Computed values

| formula | space group | theory | result |
|---|---|---|---|
| KCl | - | DFT (r2SCAN) | volume of the conventional unit cell 248.7 Å³; number of formula units Z 4 |
| Rb3K3Te2S4 | P-62m | r2SCAN+rVV10 | unit cell volume 431.3 Å³; number of formula units Z 1; volume per atom 35.94 Å³ |
| CdZnSe2 | P-4m2 | r2SCAN+rVV10 | volume of the conventional unit cell 101.0 Å³; number of atoms in the cell 4; volume per atom 25.26 Å³ |
| TiNbMoSi6 | P2 | r2SCAN+SOC | cell volume V 125.4 Å³; number of atoms in the cell 9 |
| Ba3GeO | P63/m | HSEsol | unit-cell volume 299.4 Å³; number of atoms in the cell 10 |
| In3GaP2Sb2 | Pm | DFT (r2SCAN) | cell volume 230.9 Å³; number of atoms in the cell 8 |
| ScRhAu4 | C2/m | DFT (r2SCAN) | unit-cell volume (12 atoms) 203.9 Å³; volume per atom 16.99 Å³ |
| VSi | P213 | DFT (LDA) | conventional cell volume (8 atoms) 101.6 Å³ |
| 1T-SnSe2 | P-3m1 | HSE06+D3 | unit cell volume 79.71 Å³; number of atoms in the cell 3; volume per atom 26.57 Å³ |
| matlockite-type BaFBr | P4/nmm | PET-OMat-S (machine-learned potential) | unit cell volume (Z = 2) 159.0 Å³ |
| ZrMoSe3Te | P3m1 | r2SCAN+rVV10 | unit cell volume 144.2 Å³; number of atoms in the cell 6 |
| chalcopyrite-type ZnSnSb2 | - | hybrid DFT (HSE06) | unit cell volume (Z = 4) 504.6 Å³; volume per atom 31.54 Å³ |